When indium gallium selenide (In3GaSe4) in #156 is calculated with PBE+D3(BJ), the unit cell volume is 225.6 Å³ and the number of formula units Z is 1.
We ran r²SCAN on MAX-phase Ti2AlN and found that its unit cell volume is 104.5 Å³ and its number of atoms in the cell is 8.